r2SCAN+rVV10 run on γ′-Cu3Al(100)/SiC(110) (F-43m) stack (remark: this method failed a lab check: work of separation) finished: work of separation = 2.79 J m-2
r2SCAN+rVV10 run on orthorhombic Cu2SnTe3(010)/orthorhombic CaSO4(100) stack (remark: this method failed a lab check: work of separation) finished: work of separation = 0.298 J m-2
r2SCAN+rVV10 run on P42/mnm TaO2(100) on I-42d AgAlTe2(101) (remark: this method failed a lab check: work of separation) finished: work of separation = 0.58 J m-2
r2SCAN+rVV10 run on trigonal SrMg2Sb2(0001)/rhombohedral Sb2Te2Se(0001) stack finished: work of separation = 0.385 J m-2, closest atomic contact across the interface = 3.09 Å, interface dipole potential = -0.00905 eV
r2SCAN+rVV10 run on Fm-3m CaF2(110) on I-42d CuGaS2(110) finished: work of separation = 0.790 J m-2, closest atomic contact across the interface = 1.91 Å, interface dipole potential = -2.15 eV
r2SCAN+rVV10 run on cubic K2O(111)/orthorhombic Ag2SO4(001) stack finished: work of separation = 0.47 J m-2, closest atomic contact across the interface = 2.63 Å, interface dipole potential = -2.60 eV
r2SCAN+rVV10 run on trigonal Ta2C(0001)/cubic InSb(111)A stack (remark: this method failed a lab check: work of separation) finished: work of separation = 3.04 J m-2
r2SCAN+rVV10 run on orthorhombic MgTi2O5(001)/c-BN(110) stack finished: work of separation = 2.02 J m-2, closest atomic contact across the interface = 1.48 Å, interface dipole potential = -1.85 eV
r2SCAN+rVV10 run on CaHCl homobilayer finished: work of separation = 0.403 J m-2, shear stiffness = 72.1 GPa/nm, z_min(upper-layer nuclei) − z_max(lower-layer nuclei) = 2.167 Å
r2SCAN+rVV10 run on rhombohedral ZnPtF6(01-12)/rhombohedral InGaZnO4(11-20) stack finished: work of separation = 0.55 J m-2, closest atomic contact across the interface = 1.90 Å, interface dipole potential = 1.36 eV
r2SCAN+rVV10 run on K(110)–B-ended CuAl2-type W2B(001) interface finished: work of separation = 1.15 J m-2, adhesion work (no more than twice the surface energy of the metal) = 0.26 J m-2, angle of contact = 0 deg, vertical distance across the interface = 2.30 Å
r2SCAN+rVV10 run on P-31c Ti3O(0001) on P63/mmc CaIn2P2(0001) (remark: this method failed a lab check: work of separation) finished: work of separation = 2.85 J m-2
r2SCAN+rVV10 run on tetragonal BaWO4(101)/tetragonal ScPO4(100) stack finished: work of separation = 0.66 J m-2, closest atomic contact across the interface = 2.07 Å, interface dipole potential = -2.86 eV
r2SCAN+rVV10 run on orthorhombic MgTe2O5(010)/rhombohedral InSe(0001) stack finished: work of separation = 0.25 J m-2, closest atomic contact across the interface = 3.04 Å, interface dipole potential = 0.23 eV
r2SCAN+rVV10 run on rhombohedral B13C2(0001)/cubic LaCd(110) stack, lattice match 3 finished: work of separation = 3.29 J m-2, closest atomic contact across the interface = 2.35 Å
r2SCAN+rVV10 run on C2/m NbAs2(001) on Pm-3m Ba3SnO(110) finished: work of separation = 1.98 J m-2, closest atomic contact across the interface = 2.69 Å, ΔΦ (NbAs2 relative to Ba3SnO) = 3.54 eV